Simulation summary

W₂Zr₃Si₃ in P6₃/mcm; PET-OMat-S (machine-learned potential); unit-cell volume (Z = 2) 273.7 Å³; volume per atom 17.10 Å³